r2SCAN predicts that triclinic MgAu8Ga2 (P-1) has a DOS at EF of 0.22 per eV per atom. r2SCAN predicts that Ni4Si (I4/m) has a DOS at EF of 0.88 per eV per atom.